Calculated properties

1. LuCoGe2 [Cmcm]: DFT (r2SCAN) unit cell volume 270.2 Å³, number of atoms in the cell 16
2. MgAg14Ga [Amm2]: DFT (r2SCAN) cell volume (Z = 2) 552.3 Å³
3. P2S3 (diphosphorus trisulfide) [P21/c]: r2SCAN+D3(BJ) (remark: doubtful: two programs disagree under rVV10) volume of the unit cell 451.8 Å³, number of atoms in the cell 20, volume per atom 22.59 Å³
4. Mo3Pd [Pm-3n]: DFT (r2SCAN) volume of the unit cell (8 atoms) 122.9 Å³, volume per atom 15.36 Å³